DFT results

According to r²SCAN+rVV10, a PbI2/Sb2Te2Se heterobilayer has a binding energy per unit area of 10.67 meV/Å^2, an interfacial distance of 3.747 Å and an interface dipole Δ of -0.039 eV.
At the r²SCAN+rVV10 level, a HfSeS/BiTeCl heterobilayer shows a binding energy per unit area of 10.6 meV/Å^2, an interfacial distance of 3.26 Å and an interface dipole Δ of 0.0281 eV.
At the r²SCAN+rVV10 level, a HfSeS/SnSe2 heterobilayer shows a binding energy per unit area of 13.1 meV/Å^2, an interfacial distance of 3.38 Å and an interface dipole Δ of 0.0255 eV.